Computed values

compound	symmetry	system	functional	result
indium gallium sulfide (InGa2S3)	C2/c	-	r2SCAN+rVV10	density 4.19 g/cm³; energy above competing phases 14 meV/atom; cohesive energy 3.73 eV/atom
CaAl3Ge	P1	neutral Al-on-Ge antisite, 25-atom cell	PBEsol+D3	density of states within about 0.4 eV of the Fermi level 0.414 states/eV per atom